Calculations on cadmium zirconate (CdZrO₃) [R3c, no. 161] with r²SCAN+rVV10 yield a total magnetic moment per formula unit of 0.00 μB.
With r²SCAN+rVV10, we obtain for rock-salt HfC [Fm-3m] a net magnetic moment of 0.00 μB per formula unit.
Calculations on Lu3Sb2S [P-3m1] with r2SCAN yield a total spin moment of 0.00 μB/formula unit.
With HSE12s, we obtain for Heusler VCo₂Si a total magnetic moment per formula unit of 3.00 μB.
With r2SCAN, we obtain for Fe₂TiO₆ [P3, no. 143] a total magnetic moment of 0.00 μB per formula unit.
With r2SCAN, we obtain for Sc₂GeSe [I4₁/amd, no. 141] a magnetic moment of 0.00 μB per formula unit.
With vdW-DF-cx, we obtain for KSbS₂ [C2/c, no. 15] a total magnetic moment per formula unit of 0.00 μB.
With PBE, we obtain for V₅B₄C₂ [Cmmm, no. 65] a magnetic moment of 0.00 μB per formula unit.
With PBE, we obtain for Tl4SiS4 [Cc] a magnetic moment per formula unit of 0.00 μB.
With r²SCAN+rVV10, we obtain for Ru₂SO₆ [P1, no. 1] a magnetic moment per formula unit of 0.24 μB.
Calculations on o-MoRuP with r2SCAN yield a net moment of 0.00 μB/formula unit.
Calculations on SrCuBr₄ [I4/mcm, no. 140] with r2SCAN (remark: another spin order may be lower) yield a total magnetic moment of 1.00 μB per formula unit.
With r2SCAN, we obtain for SrPdIn₂ [Cmcm, no. 63] a net moment per formula unit of 0.00 μB.
With r²SCAN+rVV10, we obtain for Hf(HPO₃)₂ [P3̄m1, no. 164] a total magnetic moment per formula unit of 0.00 μB.
Calculations on SrZnB₂O₅ [C2, no. 5] with PBE0 yield a total spin moment per formula unit of 0.00 μB.
With r2SCAN, we obtain for Na₂Li₂HfTe₄ [C2/m, no. 12] a total magnetic moment of 0.00 μB per formula unit.
With r2SCAN, we obtain for CaBeTe₂ [I4̄2d, no. 122] a total spin moment of 0.00 μB per formula unit.
Calculations on MoMnO4 [Cmmm] with rSCAN yield a magnetic moment of 4.00 μB/formula unit.
With PBEsol, we obtain for SrMnSn₃ [Pm3̄m, no. 221] (remark: not the ground state) a total magnetic moment of 0.00 μB/formula unit.
Calculations on NaBaP [P6̄2m, no. 189] with HSE06 yield a magnetic moment per formula unit of 0.00 μB.
Calculations on Ba₂YAlPo₅ [Cmc2₁, no. 36] with r2SCAN yield a total magnetic moment per formula unit of 0.00 μB.
Calculations on PuIn [P4/mmm] with PBEsol+D3(BJ)-ATM (remark: other calculations of this phase find no net moment) yield a total spin moment of 5.58 μB per formula unit.
Calculations on AgCdSi₃As₅ [P1, no. 1] with r2SCAN yield a total magnetic moment of 0.00 μB/formula unit.
Calculations on cesium hexafluorohafnate (Cs₂HfF₆) [Cmcm, no. 63] with r2SCAN yield a net magnetic moment of 0.00 μB/formula unit.
Calculations on Ba₈Bi₂P₃I [C2, no. 5] with r²SCANh yield a magnetic moment of 0.00 μB per formula unit.
Calculations on B2 LuIr [Pm3̄m, no. 221] with BLYP yield a total magnetic moment of 0.00 μB/formula unit.
With PBE, we obtain for Fe₂SnGe [P6̄m2, no. 187] (remark: another spin order may be lower) a magnetic moment per formula unit of 2.78 μB.
Calculations on CaMg₂AlN₃ [P6₃mc, no. 186] with r2SCAN yield a total magnetic moment of 0.00 μB/formula unit.
Calculations on LiLu₂Ir [Fm3̄m, no. 225] with r2SCAN yield a magnetic moment per formula unit of 0.00 μB.
With PBE, we obtain for La₂IrI₂ [R3̄m, no. 166] a magnetic moment of 0.00 μB/formula unit.
Calculations on Cr₆ZnAs₆Te [R3m, no. 160] with r2SCAN yield a magnetic moment of 0.23 μB/formula unit.
With PBEsol, we obtain for MnCoNi₂ [I4/mmm, no. 139] a total spin moment of 4.81 μB per formula unit.